Pt3Zn [C2/m]
functional: r2SCAN
electric field gradient V_zz at Zn: -3.05 ×10²¹ V/m²
η_Q(Zn): 0.51
Zn NQCC (absolute value): 9.01 MHz
highest NQR transition frequency for Zn: 2.58 MHz

CuInSn [No. 12], lattice fixed to that of AuInSn
functional: r2SCAN
calculated energy gap: 0.0 eV